First-principles data

compound & space group & method & Bader volume averaged over Sc sites [Å3] & Bader volume averaged over Ni sites [Å3] & Bader volume averaged over Zn sites [Å3] \\
\hline
ScNiZn3 & Pm-3m & DFT (r2SCAN) & 11.1 & 14.9 & 16.1 \\